Simulation summary

According to r2SCAN meta-GGA, a hafnium disilicide/silicon (001) Schottky contact, with Mo segregated at the interface has an interface energy of 1.06 J/m².

According to r2SCAN meta-GGA, a tungsten diboride/zinc oxide (000-1) Schottky contact has an interface energy of 2.04 J/m².

At the r2SCAN meta-GGA level, a Zr$_2$Ga/silicon (001) Schottky contact shows an interface energy of -0.34 J/m².

According to r2SCAN meta-GGA, Ta2C on AlGaAs2(001) has an interface energy of 1.33 J/m².

At the r2SCAN meta-GGA level, a titanium silicon carbide/germanium (110) Schottky contact shows an interface energy of -0.60 J/m².

At the r2SCAN meta-GGA level, a HfRu/β-Ga$_2$O$_3$ (001) Schottky contact shows an interface energy of -0.86 J/m².

According to r2SCAN meta-GGA, Ho on β-Ga2O3(001) has an interface energy of -6.55 J/m².

According to r2SCAN meta-GGA, a MoIr$_3$/gallium nitride (000-1) Schottky contact has an interface energy of 1.62 J/m².

At the r2SCAN meta-GGA level, a zirconium monogermanide/H-terminated diamond (001) Schottky contact shows an interface energy of 1.66 J/m².

At the r2SCAN meta-GGA level, a rhenium/InAlAs$_2$ (110) Schottky contact shows an interface energy of 1.43 J/m².

According to r2SCAN meta-GGA, a TiPdGe/6H-SiC (000-1) Schottky contact has an interface energy of 1.23 J/m².

According to r2SCAN meta-GGA, a TiRe/SiGe (110) Schottky contact has an interface energy of 0.28 J/m².

According to r2SCAN meta-GGA, a Rh$_2$Si/boron phosphide (001) Schottky contact has an interface energy of 1.26 J/m².

According to r2SCAN meta-GGA, an α-FeSi$_2$/silicon (001) Schottky contact, with P segregated at the interface has an interface energy of 1.10 J/m².

At the r2SCAN meta-GGA level, a trimolybdenum silicide/silicon (110) Schottky contact, with As segregated at the interface shows an interface energy of 1.22 J/m².

According to r2SCAN meta-GGA, an YNi/boron arsenide (110) Schottky contact has an interface energy of -0.83 J/m².

At the r2SCAN meta-GGA level, a scandium phosphide/SiGe (110) Schottky contact shows an interface energy of 0.94 J/m².

According to r2SCAN meta-GGA, VSn2 on 6H-SiC(0001) has an interface energy of 1.44 J/m².

At the r2SCAN meta-GGA level, YZn12 on Si(111) shows an interface energy of 0.81 J/m².

According to r2SCAN meta-GGA, a ScCo/c-BN (001) Schottky contact has an interface energy of 3.36 J/m².

At the r2SCAN meta-GGA level, an indium/gallium antimonide (110) Schottky contact shows an interface energy of 0.233 J/m².

According to r2SCAN meta-GGA, LaS on 3C-SiC(001) has an interface energy of 1.97 J/m².

According to r2SCAN meta-GGA, Mo3Si on AlGaAs2(110) has an interface energy of 1.69 J/m².

At the r2SCAN meta-GGA level, a ScZn$_{12}$/gallium nitride (10-10) Schottky contact shows an interface energy of 0.98 J/m².